| Formula | Space group | Functional | Result |
|---|---|---|---|
| Cu1 P8 Ti11 | Pbam, no. 55 | DFT (r2SCAN) | energy above hull 11 meV/atom; cohesive energy 5.33 eV/atom; states at Fermi level 0.62 per eV per atom; unenhanced Sommerfeld coefficient 29.4 mJ/(mol K²); density 4.68 g/cm³ |
| Cu3 Ni2 Pd4 | C2/m, no. 12 | DFT (r2SCAN) | energy above hull 63 meV/atom; cohesive energy 4.18 eV/atom; states at Fermi level 0.72 per eV per atom; unenhanced Sommerfeld coefficient 15.39 mJ/(mol K²); density 10.45 g/cm³ |
| Ag1 La12 Ni6 | Im3̄, no. 204 | DFT (r2SCAN) | energy above hull 0.0 meV/atom; cohesive energy 4.33 eV/atom; states at Fermi level 0.94 per eV per atom; unenhanced Sommerfeld coefficient 42.2 mJ/(mol K²); density 6.76 g/cm³ |
| Cu2 Ni1 | C2/m, no. 12 | DFT (r2SCAN) | energy above hull 43 meV/atom; cohesive energy 4.10 eV/atom; states at Fermi level 0.53 per eV per atom; unenhanced Sommerfeld coefficient 3.72 mJ/(mol K²); density 9.29 g/cm³ |
| Mo3 N1 Rh2 | P4₁32, no. 213 | DFT (r2SCAN) | energy above hull 25 meV/atom; cohesive energy 5.71 eV/atom; states at Fermi level 0.97 per eV per atom; unenhanced Sommerfeld coefficient 13.68 mJ/(mol K²); density 10.79 g/cm³ |
| Al1 Ba1 Sr2 | P4mm, no. 99 | DFT (r2SCAN) | energy above hull 62 meV/atom; cohesive energy 2.38 eV/atom; states at Fermi level 0.50 per eV per atom; unenhanced Sommerfeld coefficient 4.68 mJ/(mol K²); density 3.08 g/cm³ |
| B6 Fe1 Y2 | Pbam, no. 55 | DFT (r2SCAN) | energy above hull 8 meV/atom; cohesive energy 6.16 eV/atom; states at Fermi level 0.11 per eV per atom; unenhanced Sommerfeld coefficient 2.43 mJ/(mol K²); density 5.35 g/cm³ |
| Cu1 Se2 Zn1 | Pmn2₁, no. 31 | DFT (r2SCAN) | energy above hull 47 meV/atom; cohesive energy 3.09 eV/atom; states at Fermi level 0.63 per eV per atom; unenhanced Sommerfeld coefficient 5.92 mJ/(mol K²); density 5.56 g/cm³ |
| Ge3 La2 Si1 | Fmmm, no. 69 | DFT (r2SCAN) | energy above hull 62 meV/atom; cohesive energy 4.72 eV/atom; states at Fermi level 0.53 per eV per atom; unenhanced Sommerfeld coefficient 7.50 mJ/(mol K²); density 6.13 g/cm³ |
| C1 In1 Y2 | P6₃/mmc, no. 194 | DFT (r2SCAN) | energy above hull 91 meV/atom; cohesive energy 5.10 eV/atom; states at Fermi level 0.61 per eV per atom; unenhanced Sommerfeld coefficient 5.76 mJ/(mol K²); density 5.50 g/cm³ |
| La2GaSn | Amm2 | DFT (r2SCAN) | energy above hull 29 meV/atom; cohesive energy 4.32 eV/atom; states at Fermi level 0.45 per eV per atom; unenhanced Sommerfeld coefficient 4.24 mJ/(mol K²); density 6.38 g/cm³; formation energy with spin-orbit coupling -0.837 eV/atom |
| Al3 Ir2 Ni1 Sc1 Ti2 | Amm2, no. 38 | DFT (r2SCAN) | energy above hull 61 meV/atom; cohesive energy 5.63 eV/atom; states at Fermi level 0.60 per eV per atom; unenhanced Sommerfeld coefficient 12.78 mJ/(mol K²); density 8.05 g/cm³; formation energy with spin-orbit coupling -0.847 eV/atom |
| YPd8P2 | C2/m | DFT (r2SCAN) | energy above hull 36 meV/atom; cohesive energy 4.64 eV/atom; states at Fermi level 0.40 per eV per atom; unenhanced Sommerfeld coefficient 10.3 mJ/(mol K²); density 9.53 g/cm³ |
| Hf3WFe8 | R3m | DFT (r2SCAN) | energy above hull 72 meV/atom; cohesive energy 5.49 eV/atom; states at Fermi level 0.57 per eV per atom; unenhanced Sommerfeld coefficient 16.1 mJ/(mol K²); density 11.49 g/cm³; formation energy with spin-orbit coupling -0.124 eV/atom |
| Mg2CuZn2 | Pmmn | DFT (r2SCAN) | energy above hull 96 meV/atom; cohesive energy 2.14 eV/atom; states at Fermi level 0.27 per eV per atom; unenhanced Sommerfeld coefficient 3.15 mJ/(mol K²); density 5.03 g/cm³ |
| Ga1 Nb2 Pt1 | Pmmm, no. 47 | DFT (r2SCAN) | energy above hull 81 meV/atom; cohesive energy 5.87 eV/atom; states at Fermi level 0.66 per eV per atom; unenhanced Sommerfeld coefficient 6.20 mJ/(mol K²); density 11.53 g/cm³; formation energy with spin-orbit coupling -0.522 eV/atom |
| Fe3 Ga1 N1 | R3̄m, no. 166 | DFT (r2SCAN) | energy above hull 175 meV/atom; cohesive energy 4.41 eV/atom; states at Fermi level 0.19 per eV per atom; unenhanced Sommerfeld coefficient 2.20 mJ/(mol K²); density 7.49 g/cm³ |
| Ag1 Ca1 Ge2 Mg1 | I4̄m2, no. 119 | DFT (r2SCAN) | energy above hull 0.0 meV/atom; cohesive energy 3.33 eV/atom; states at Fermi level 0.19 per eV per atom; unenhanced Sommerfeld coefficient 2.25 mJ/(mol K²); density 5.05 g/cm³ |
| Au4 Ca1 Sr1 | P6/mmm, no. 191 | DFT (r2SCAN) | energy above hull 5 meV/atom; cohesive energy 3.70 eV/atom; states at Fermi level 0.29 per eV per atom; unenhanced Sommerfeld coefficient 4.14 mJ/(mol K²); density 10.55 g/cm³; formation energy with spin-orbit coupling -0.766 eV/atom |
| Ca1 Eu1 Sb1 | I4/mmm, no. 139 | r2SCAN+rVV10 | energy above hull 0.0 meV/atom; cohesive energy 3.58 eV/atom; states at Fermi level 0.30 per eV per atom; unenhanced Sommerfeld coefficient 2.13 mJ/(mol K²); density 5.38 g/cm³; formation energy with spin-orbit coupling -1.111 eV/atom |
| Al3 Ge2 Rh1 Y3 | P6̄2m, no. 189 | DFT (r2SCAN) | energy above hull 0.0 meV/atom; cohesive energy 4.99 eV/atom; states at Fermi level 0.26 per eV per atom; unenhanced Sommerfeld coefficient 5.49 mJ/(mol K²); density 5.60 g/cm³ |
| Ga2 Pt3 S2 | R3̄m, no. 166 | DFT (r2SCAN) | energy above hull 284 meV/atom; cohesive energy 4.46 eV/atom; states at Fermi level 0.32 per eV per atom; unenhanced Sommerfeld coefficient 5.32 mJ/(mol K²); density 10.81 g/cm³; formation energy with spin-orbit coupling -0.355 eV/atom |
| Au4 Ba2 Bi3 In1 | P4̄m2, no. 115 | r2SCAN+rVV10 | energy above hull 42 meV/atom; cohesive energy 3.57 eV/atom; states at Fermi level 0.33 per eV per atom; unenhanced Sommerfeld coefficient 7.9 mJ/(mol K²); density 10.76 g/cm³; formation energy with spin-orbit coupling -0.552 eV/atom |
| La3Pt4Cu2 | C2/m | DFT (r2SCAN) | energy above hull 52 meV/atom; cohesive energy 5.63 eV/atom; states at Fermi level 0.43 per eV per atom; unenhanced Sommerfeld coefficient 9.18 mJ/(mol K²); density 11.15 g/cm³; formation energy with spin-orbit coupling -0.893 eV/atom |